{"formula": "clathrate-I Na4Si23", "case": "neutral missing Si atom, Wyckoff position 16i (0.18, 0.18, 0.18), Si-rich limit", "xc": "DFT (r2SCAN)", "defect formation enthalpy ΔHf [eV]": 1.24}
{"formula": "Al2SbP", "sg": "I-42d, #122", "case": "neutral missing Al atom, Al-rich conditions", "xc": "r2SCAN+rVV10", "defect formation enthalpy ΔHf [eV]": 3.83}
{"formula": "CsKSe5", "sg": "Cm, #8", "case": "neutral missing Se atom (site 2 of 3), 28-atom host supercell, chemical potentials taken from the elemental phases", "xc": "hybrid DFT (HSE06)", "remark": "doubtful: it includes the strain energy of another functional's geometry", "defect formation enthalpy ΔHf [eV]": 0.47}
{"formula": "Ga5AlAs2Sb4", "sg": "Cm, #8", "case": "neutral missing Ga atom (site 5 of 5), 36-atom host supercell, chemical potentials taken from the elemental phases", "xc": "DFT (r2SCAN)", "remark": "doubtful", "defect formation enthalpy ΔHf [eV]": 2.15}
{"formula": "CaCuSeF", "sg": "P4/nmm, #129", "case": "neutral missing Cu atom, Cu-rich conditions", "xc": "DFT (r2SCAN)", "defect formation enthalpy ΔHf [eV]": 0.06}
{"formula": "CaPtSi", "sg": "P213", "case": "neutral Ca vacancy, Ca-rich", "xc": "DFT (r2SCAN)", "defect formation enthalpy ΔHf [eV]": 3.42}
{"formula": "hafnium disulfide", "sg": "R-3m, #166", "case": "neutral missing Hf atom, Hf-rich conditions", "xc": "r2SCAN+rVV10", "defect formation enthalpy ΔHf [eV]": 8.31}
{"formula": "La3Rh7Zn2", "sg": "R-3m", "case": "neutral La vacancy, site 6c at 0 0 0.14, La-rich", "xc": "DFT (r2SCAN)", "defect formation enthalpy ΔHf [eV]": 2.86}
{"formula": "dihafnium nitride", "sg": "Pnnm, #58", "case": "neutral H interstitial defect, supercell of 24 atoms, under nitrogen-rich conditions", "xc": "hybrid DFT (HSE06)", "remark": "doubtful: it includes the strain energy of another functional's geometry", "defect formation enthalpy ΔHf [eV]": -0.51}
{"formula": "Zr2Al2Si2C5", "sg": "R-3m, #166", "case": "neutral Si-on-Zr antisite defect, 33-atom host supercell, chemical potentials taken from the elemental phases", "xc": "DFT (LDA)", "remark": "doubtful: it includes the strain energy of another functional's geometry", "defect formation enthalpy ΔHf [eV]": 4.03}
{"formula": "HfTa2V3C6", "sg": "P4mm, #99", "case": "neutral missing vanadium atom (site 1 of 3), 48-atom host supercell, chemical potentials taken from the elemental phases", "xc": "DFT (r2SCAN)", "defect formation enthalpy ΔHf [eV]": 3.81}
{"formula": "NdOsB4", "sg": "Pbam, #55", "case": "neutral missing Nd atom, Nd-rich conditions", "xc": "DFT (r2SCAN)", "defect formation enthalpy ΔHf [eV]": 4.71}
{"formula": "Ga4Al2N5P", "sg": "Cm, #8", "case": "neutral Ga-on-Al antisite defect (next to 4 N), 36-atom host supercell, chemical potentials taken from the elemental phases", "xc": "hybrid DFT (HSE06)", "remark": "doubtful: it includes the strain energy of another functional's geometry", "defect formation enthalpy ΔHf [eV]": 1.65}
{"formula": "Ga8Te3Se3S2", "sg": "Cm", "case": "neutral S vacancy (site 1 of 2), 32-atom cell, from the pure elements", "xc": "r2SCAN+D3(BJ)", "remark": "doubtful: it includes the strain energy of another functional's geometry", "defect formation enthalpy ΔHf [eV]": 3.45}
{"formula": "PbGe2F6", "sg": "C2/m, #12", "case": "neutral missing F atom (site 1 of 2), 36-atom host supercell, chemical potentials taken from the elemental phases", "xc": "LAK", "remark": "doubtful: it includes the strain energy of another functional's geometry", "defect formation enthalpy ΔHf [eV]": 5.00}
{"formula": "MgPbSn4Se6", "sg": "P2/m, #10", "case": "neutral missing Se atom (site 4 of 4), 24-atom host supercell, chemical potentials taken from the elemental phases", "xc": "MS-B86bl", "defect formation enthalpy ΔHf [eV]": 1.90}
{"formula": "YAgPd6O8", "sg": "Pm-3", "case": "neutral H interstitial, 32-atom cell, from the pure elements", "xc": "MS-B86bl", "remark": "doubtful: it includes the strain energy of another functional's geometry", "defect formation enthalpy ΔHf [eV]": 0.89}
{"formula": "V15Al", "sg": "Pm-3m", "case": "neutral V vacancy (site 1 of 4), 32-atom cell, Al-rich", "xc": "AM05", "remark": "doubtful: it includes the strain energy of another functional's geometry", "defect formation enthalpy ΔHf [eV]": 2.73}
{"formula": "CsNaMg2Sb2", "sg": "P4mm, #99", "case": "neutral missing Sb atom (site 2 of 2), 24-atom host supercell, chemical potentials taken from the elemental phases", "xc": "PET-MAD-S 1.6 (machine-learned potential)", "defect formation enthalpy ΔHf [eV]": 3.31}
{"formula": "SnSi5CGe5", "sg": "Pmm2, #25", "case": "neutral C-on-Sn antisite defect, 48-atom host supercell, chemical potentials taken from the elemental phases", "xc": "hybrid DFT (HSE06)", "remark": "doubtful: it includes the strain energy of another functional's geometry", "defect formation enthalpy ΔHf [eV]": 1.42}
{"formula": "TaTi3C4", "sg": "Cmmm, #65", "case": "neutral missing C atom (next to 1 Ta and 5 Ti), 48-atom host supercell, chemical potentials taken from the elemental phases", "xc": "PET-MAD-S 1.6 (machine-learned potential)", "defect formation enthalpy ΔHf [eV]": 0.76}
{"formula": "dehydroxylated pyrophyllite (Al2Si4O11)", "sg": "P-1", "case": "neutral O vacancy, site 1a at 0 0 0, O-rich", "xc": "r2SCAN+rVV10", "defect formation enthalpy ΔHf [eV]": 5.92}
{"formula": "dichromium carbide", "sg": "Pnnm, #58", "case": "neutral missing Cr atom, Cr-rich conditions", "xc": "DFT (r2SCAN)", "defect formation enthalpy ΔHf [eV]": 2.27}
{"formula": "Ga3AlO6", "sg": "R-3, #148", "case": "neutral missing O atom, 18f site at (0.0, 0.3, 0.38), O-rich conditions", "xc": "DFT (r2SCAN)", "defect formation enthalpy ΔHf [eV]": 5.36}